At the r²SCAN level, MgZnGa (C2/m, monoclinic) shows a Re(ε) at 633 nm of -5.9 and an Im(ε) at 633 nm of 39.

At the r²SCAN+rVV10 level, C7H12Cl3NO4 (P-1, triclinic) shows a conduction-band density-of-states effective mass of 4.7 m0, an effective DOS Nc (T = 300 K) of 2.5e+20 cm⁻³, a gap to the next-higher conduction band of 0.13 eV, an effective mass of a hole (m*h) of 12 m0, a DOS effective mass m*_DOS (holes) of 9.9 m0 and an effective density of states at the valence band edge at 300 K of 7.8e+20 cm⁻³.

According to r²SCAN+D3(BJ), C12H4F4Br2O2 (P-1, triclinic) has a V/N of 12.8 Å³ per atom.

According to LDA, BaCaPt4Bi2Sb2 (P21/m) (2 + 2 superlattice) (remark: doubtful: it includes the strain energy of another functional's geometry) has a formation energy per atom of -0.62 eV per atom.

According to r²SCAN+U, Al19CrO30 (P1, triclinic) has a formation energy per atom of -3.34 eV per atom.

According to r²SCAN, Ca3ScAg4 (P4/mmm, tetragonal) has an unscreened plasma energy of the conduction electrons of 5.41 eV, a lowest principal unscreened plasma frequency of 5.10 eV, a lowest volume plasmon energy Ep of 10.45 eV, a localised surface plasmon Q factor (−ε1/ε2) for 633 nm light of 0.99, a total solar absorptance of an opaque surface of 32 % and a VLT (10 nm film) of 50 %.

At the rev-vdW-DF2 level, P2Te2SeS (P-1) shows a softest optical mode frequency at q = 0 (negative if unstable) of 47.02 cm-1.

According to r²SCAN+U+rVV10, KMoCl6 (C2/c, monoclinic) has a calculated minimum direct band gap of 1.03 eV.

According to r²SCAN+rVV10, an Ag(111) [Fm-3m]/TiO2(101) [I41/amd] stack (remark: this method failed a lab check: work of separation) has an interface separation energy of 0.70 J m-2.

At the r²SCAN+SOC level, electron carriers in In5As3Se3 (Pmm2, orthorhombic) (remark: The undoped crystal's own electrons and holes change the coefficient by 10 μV/K or more up to 10¹⁸ per cm³ at 600 K and up to 10¹⁸ at 900 K, and the second set's often at heavier doping and lower temperature too. Those values hang on the gap, and on giving electrons and holes the same relaxation time. r2SCAN usually makes a gap too narrow. HSE06 gives these bands a gap of 0.85 eV) shows a Seebeck coefficient α for a doping density of 1e+18/cm³ at 900 K of -214 μV/K and a Seebeck coefficient α for a doping density of 1e+19/cm³ at 900 K of -156 μV/K.

At the r²SCAN shifted to the HSE06 gap level, tetragonal perovskite SrSnO3 shows a threshold energy for direct absorption of 1 per micrometer of 4.02 eV, a calculated absorption onset energy minus bandgap of 0.54 eV, a threshold energy for direct absorption of 10 per micrometer of 4.66 eV, a direct absorption coefficient at 589 nm of 0.00 per μm and an ideal solar cell efficiency for a 0.5 μm thick absorber with direct absorption only of 0.0 %.

At the r²SCAN+rVV10 level, Immm K2PtS2(013) on R-3m GeSb2Te4(0001) shows an interface separation energy of 0.462 J m-2, a closest atomic contact across the interface of 3.11 Å and an interface dipole (ID) of -0.817 eV.

At the r²SCAN+U level, SrYCoO4 (C2, monoclinic) shows a minimum Co–O interatomic distance of 1.88 Å, a minimum Y–O interatomic distance of 2.26 Å and a minimum Sr–O interatomic distance of 2.37 Å.

According to r²SCAN, PtCd4 (Im-3m, cubic) has a minimum Pt–Cd interatomic distance of 2.70 Å.

According to rev-vdW-DF2, BiSb3S2Se2Te2 (Pm, monoclinic) has a V/N of 29.1 Å³ per atom.

At the PBEsol level, Zn5SSe4 (R3m, rhombohedral) (under biaxial strain of +2.4% in the (11-20) plane) (remark: without LO-TO splitting) shows a highest-frequency Γ mode without LO–TO splitting of 299 cm-1.